Within r2SCAN+rVV10 with HSE06 band edges, the tetragonal LaOBr(001)/cubic PbS(100) interface is found to have a VBO (LaOBr − PbS) of -3.44 eV and a CBO (LaOBr − PbS) of 1.14 eV.
orthorhombic SrHgSiSe4 in Ama2 was studied in HSE06, where its computed energy gap equals 2.4 eV.
Within r2SCAN, LaSc2Zr in P4/mmm is found to have an imaginary dielectric function ε2 (interband only) at 3 eV of 9.6 and an imaginary dielectric function ε2 (interband only) at 5 eV of 4.4.
Within r2SCAN, triclinic KSn(SO4)F in P-1 is found to have a maximum polar LO phonon wavenumber of 1219 cm-1.
Within r2SCAN+U+rVV10, triclinic NaFe2(SO3)2(OH)·H2O in P-1 is found to have an elastic constant C44 of 17.8 GPa, an elastic constant C55 of 20.9 GPa, an elastic constant C66 of 26.3 GPa, an elastic constant C14 of -11.4 GPa, an elastic constant C15 of 5.7 GPa and an elastic constant C16 of 6.1 GPa.
Co8MnS8 in Fm-3m was studied in r2SCAN, where its density equals 5.18 g/cc.
Within HSE06, MoSi2(001)/Si(110) interface with Pt substituted for Mo (1.59×10¹⁴/cm²) (remark: the contact is strongly strained; a lone dopant may differ; an idealized interface; the same calculation in r2SCAN failed its lab check) is found to have a segregation energy from bulk MoSi2 of -1.56 eV.
Within r2SCAN shifted to the HSE06 gap+SOC, Cs4AtCl3 in Cmmm is found to have a photon energy at which the direct absorption coefficient reaches 1 μm⁻¹ of 4.24 eV, a computed absorption onset relative to the band gap of 0.20 eV, a photon energy at which the direct absorption coefficient reaches 10 μm⁻¹ of 5.04 eV, an α_dir(589 nm) of 0.00 per μm and an ideal solar cell efficiency for a 0.5 μm thick absorber with direct absorption only of 0.0 %.
monoclinic C7H4N2O2S2 in P21/c was studied in HSE06, where its computed energy gap equals 2.9 eV.
orthorhombic Ca2Rh2Al in Immm was studied in r2SCAN, where its V/N equals 20 A^3/atom.
F on Te's site in HgCdTe2 in Pmn21 (site 2a at 0 0.42 0.87) was studied in HSE06, where its ε(+/0) − Ev equals 0.72 eV and its Ec − ε(+/0) equals 0.00 eV.
Within r2SCAN, tetragonal Ca2Pd4GeSi3 in P-4m2 is found to have a Vzz(Ca) of 1.02 ×10²¹ V/m², a Ca quadrupolar asymmetry parameter ηQ of 0.17, an abs(CQ) for Ca of 1.00 MHz, a highest zero-field quadrupole resonance frequency of the Ca nuclei of 0.214 MHz, a Vzz(Ge) of -10.0 ×10²¹ V/m² and a Ge quadrupolar asymmetry parameter ηQ of 0.00.